First-principles data

Compound, Symmetry, System, Theory, Remark, Result
InGa7Se5S3, P3m1, at 4.5 GPa, GLLB-SC, -, harmonic average of the effective mass of holes over crystal directions 0.318 m0
C10H9BrN2O, P-1, -, r2SCAN+D3(BJ), -, harmonic average of the effective mass of holes over crystal directions 3.436 m0
Mo3S2SeTe3, Cm, -, LDA, -, harmonic average of the effective mass of holes over crystal directions 1.159 m0
B7P2As3Sb2, "R3m, rhombohedral", -, LAK, -, harmonic average of the effective mass of holes over crystal directions 0.300 m0
C14H12O8S4, P-1, at 1.5 GPa, r2SCAN+D4, -, harmonic average of the effective mass of holes over crystal directions 1.802 m0
InAl3BP5, "R3m, rhombohedral", -, PBEsol, doubtful: the gap is so narrow that the bands may be inverted, harmonic average of the effective mass of holes over crystal directions 0.332 m0
ZnAlSbTe, "R3m, rhombohedral", -, WC, -, harmonic average of the effective mass of holes over crystal directions 0.177 m0
Cs2BaSrCl6, "P4/m, tetragonal", -, r2SCAN, doubtful, harmonic average of the effective mass of holes over crystal directions 1.905 m0
B2Se2ClF, "Amm2, orthorhombic", -, r2SCAN+D3(BJ), -, harmonic average of the effective mass of holes over crystal directions 0.805 m0; highest Γ-point phonon frequency of the simulation cell 1340 cm-1; formation energy referenced to the Amm2 phases of BSeF and BSeCl -1.380 meV atom⁻¹
MgAs2O4, "C2/m, monoclinic", -, r2SCAN, -, harmonic average of the effective mass of holes over crystal directions 1.790 m0; highest Γ-point phonon frequency of the simulation cell 741.5 cm-1
ScAsSSe3, "P1, triclinic", -, optB88-vdW, -, harmonic average of the effective mass of holes over crystal directions 0.463 m0
C10H4F2O2S, Pnma, at 3 GPa, TASK, -, harmonic average of the effective mass of holes over crystal directions 4.955 m0